DFT results

Formula, Symmetry, Method, Result
Pb2Ta, "Fddd, #70", GGA-PBEsol, unit cell volume 1132 Å³; number of formula units Z 16; volume per atom 23.59 Å³
HfS2Se2Sn, "P3m1, #156", r2SCAN+rVV10, unit cell volume 145.1 Å³; number of formula units Z 1
PtSe3TeTi, "Cm, #8", r2SCAN+D3(BJ), unit cell volume 280.7 Å³; number of formula units Z 2
CdMgSeTe, "P4/mmm, #123", DFT-LDA, unit cell volume 94.00 Å³; number of formula units Z 1
Al4CuNi2, "R3m, #160", BEEF-vdW, unit cell volume (hexagonal axes) 288.7 Å³; number of formula units Z 3
MgSe, P42/mnm, SevenNet-0 (machine-learned potential), unit cell volume 224.7 Å³; number of formula units Z 4
GePbSi2Sn4, "Cm, #8", BEEF-vdW, unit cell volume 506.9 Å³; number of formula units Z 2; volume per atom 31.68 Å³
HfPd6Sn, "P4/mmm, #123", r²SCAN, unit cell volume (8 atoms) 127.2 Å³
BaSnTe4Tl2, "I-42m, #121", r2SCAN+rVV10, unit cell volume 561.9 Å³; number of atoms in the cell 16; volume per atom 35.12 Å³
C18H30Br2N6O8, P-1, r2SCAN+rVV10, unit cell volume (Z = 1) 569.6 Å³
Ni4In2N, I41/amd, r²SCAN, unit cell volume 349.7 Å³; number of formula units Z 4; volume per atom 12.49 Å³
B6La, "Pm-3m, #221", GGA-PBE, unit cell volume 71.70 Å³; number of atoms in the cell 7; volume per atom 10.24 Å³
Ir2TaTi5, "P-4m2, #115", r²SCAN, unit cell volume 126.4 Å³; number of formula units Z 1; volume per atom 15.80 Å³
Hg4SSeTe2, "P-42m, #111", PET-OMat-S+D3(BJ) (machine-learned potential), unit cell volume 250.8 Å³; number of formula units Z 1
NiFeAl2S5, Cm, r2SCAN+rVV10, unit cell volume (Z = 16) 2413 Å³
Al5Co2Cu2Ni, "Cm, #8", r²SCAN, unit cell volume (Z = 2) 259.7 Å³
AgAl3Cu2In, "Amm2, #38", PET-OMAD-S (machine-learned potential), unit cell volume 440.2 Å³; number of atoms in the cell 28; volume per atom 15.72 Å³
Hg5Se2Te4Zn, "P3m1, #156", r²SCAN, unit cell volume (Z = 1) 387.7 Å³; volume per atom 32.31 Å³
Cd3S3SeZn, "P3m1, #156", PET-MAD-S 1.6 (machine-learned potential), unit cell volume 197.5 Å³; number of formula units Z 1
KNa3H4, Pm-3m, GGA-PBEsol, unit cell volume 128.8 Å³; number of formula units Z 1
Ag4AlGa3Te8, "P1, #1", GGA-PBEsol, unit cell volume (16 atoms) 461.7 Å³
TiVZn6, "P4/mmm, #123", GGA-PBE, unit cell volume (8 atoms) 116.1 Å³; volume per atom 14.52 Å³
CrNi9Sc2, "P4/mmm, #123", GGA-PBEsol, unit cell volume 139.4 Å³; number of formula units Z 1
Cu5Ni2, "C2/m, #12", r²SCAN, unit cell volume 155.7 Å³; number of formula units Z 2; volume per atom 11.12 Å³